r²SCAN+rVV10 gives the cesium antimonide Cs3Sb7 (No. 4) a cell volume (20 atoms) of 891.4 Å³ and a volume per atom of 44.57 Å³.
r2SCAN meta-GGA predicts that Mn9FeZnAl4B10 (No. 38) has a cell volume of 479.5 Å³ and a number of formula units Z of 2.
r²SCAN+rVV10 gives Ba2ThS6 (P42/nmc) a cell volume (Z = 2) of 484.2 Å³.
DFT (PBE) gives zincblende BeS a cell volume of 116.0 Å³ and a number of atoms in the cell of 8.
r2SCAN meta-GGA predicts that AgLaTe2 (R-3m) has a cell volume (hexagonal axes, Z = 3) of 380.9 Å³.
MACE-MPA-0 (machine-learned potential) gives Te3SeO12 (No. 3) a cell volume of 209.4 Å³, a number of formula units Z of 1 and a volume per atom of 13.09 Å³.
r2SCAN meta-GGA predicts that Mg2Hg2PbGe3As8 (No. 5) has a cell volume (Z = 2) of 836.2 Å³ and a volume per atom of 26.13 Å³.
r2SCAN meta-GGA predicts that the gallium niobium oxide GaNbO4 (No. 2) has a cell volume of 149.9 Å³ and a number of formula units Z of 2.
r2SCAN meta-GGA gives LaHPo (No. 187) a cell volume (3 atoms) of 72.93 Å³.
r2SCAN meta-GGA predicts that T2-MgAl2C2 (No. 164) has a cell volume of 56.76 Å³ and a number of formula units Z of 1.
vdW-DF2 predicts that La2MgTiO6 (P21/c) has a cell volume of 261.6 Å³, a number of atoms in the cell of 20 and a volume per atom of 13.08 Å³.
DFT (PBEsol) gives intermetallic SrCu3 (No. 194) a cell volume (8 atoms) of 153.7 Å³.
DFT (PBEsol) gives the lithium ruthenium chloride LiRuCl6 (No. 148) (remark: not the ground state) a cell volume (hexagonal axes) of 511.0 Å³ and a number of formula units Z of 3.
DFT (PBE) gives Ca2RhNiIn2 (P21/m) a cell volume (12 atoms) of 261.8 Å³ and a volume per atom of 21.82 Å³.
r²SCAN+rVV10 predicts that the silver selenide Ag2Se (No. 129) has a cell volume of 117.1 Å³ and a number of formula units Z of 2.
r²SCAN+rVV10 predicts that the cadmium lead fluoride CdPbF6 (No. 148) has a cell volume (hexagonal axes, 24 atoms) of 355.6 Å³.
r²SCAN+rVV10 predicts that BSe (No. 194) has a cell volume (4 atoms) of 53.30 Å³ and a volume per atom of 13.33 Å³.
PET-OMAD-S+D3(BJ) (machine-learned potential) gives HfZrSi2Se2 (No. 74) a cell volume of 410.7 Å³ and a number of atoms in the cell of 24.
optB88-vdW predicts that otavite (CdCO3) has a cell volume (hexagonal axes) of 353.3 Å³ and a number of atoms in the cell of 30.
r2SCAN meta-GGA predicts that α-ScO(OH) (No. 62) has a cell volume (16 atoms) of 158.2 Å³.
HSE06+D3 predicts that CsTaSBr4 (No. 5) has a cell volume (Z = 2) of 436.0 Å³.
optB86b-vdW gives intermetallic AgCo4Sn (No. 216) a cell volume of 320.0 Å³, a number of formula units Z of 4 and a volume per atom of 13.33 Å³.
r²SCAN+rVV10 predicts that La8(CN2)11I2 (C2/m) has a cell volume of 1346 Å³ and a number of atoms in the cell of 86.
DFT (PBEsol) gives intermetallic Ti2Nb3 (No. 166) a cell volume (hexagonal axes, Z = 3) of 256.2 Å³.